DFT results

crystal	space group	functional	reflectance (450 nm) [%]	reflectance (550 nm) [%]	reflectance (633 nm) [%]	reflectance (650 nm) [%]
MoSb2Se	No. 14	r2SCAN	47	49	47	46
YTi2	No. 63	r2SCAN	56	54	57	57
Sc6AlAs2Se3	C2/m	r2SCAN	31	35	40	40
EuPt4In	No. 216	r2SCAN	60	58	54	54
SrIrZnSn2	No. 129	r2SCAN	47	58	58	56
Y6Zn5Sn	Immm	r2SCAN	52	52	54	53
YMnPt6	P4/mmm	r2SCAN	62	57	54	54
skutterudite ThPt4Ge12	-	r2SCAN	55	50	53	53
Th7Co3	P63mc	r2SCAN	65	67	70	71
Sc3NiRh	No. 11	r2SCAN	45	52	54	54
LaNiGe3	I4mm	r2SCAN	54	59	60	61
Ti4SiB	No. 124	r2SCAN	49	50	48	48
LaMg3Ag2	No. 12	r2SCAN	59	66	67	68
Sc2NbC2	No. 166	r2SCAN	32	41	47	49
ThIr2Si2	No. 129	r2SCAN	45	44	45	47
BaNiCuGe	No. 160	r2SCAN	34	51	51	52
U3Si	I4/mcm	r2SCAN	60	64	66	67
Pd5Pt2In2	No. 12	r2SCAN	55	59	63	63
Y2InS	No. 166	r²SCAN+rVV10	41	58	59	58
Nd2MoC2	No. 136	r2SCAN	42	43	47	48
YRhAg	No. 194	r2SCAN	58	57	56	56
Ba2AgZn3Bi4	P-4m2	r²SCAN+rVV10	52	50	50	49
B1 NdSe	-	r²SCAN+rVV10	7	60	79	82
BaPd2AgIn4	R-3m	r2SCAN	42	52	59	60
V4Rh5In	P4/mmm	r2SCAN	63	64	62	62
Rh2CuAl3	No. 123	r2SCAN	45	59	66	67
Tm5Mg24	No. 217	r2SCAN	71	71	77	77
Ca2Os2I	P63/mmc	r²SCAN+rVV10	26	28	29	31
Cu2Au2Zn	No. 12	r2SCAN	46	66	85	87
Ca5Ag3	No. 193	r2SCAN	70	78	81	80
Ca3Ru2Ga9	No. 71	r2SCAN	51	51	52	51
HfZrRh	No. 63	r2SCAN	53	59	56	56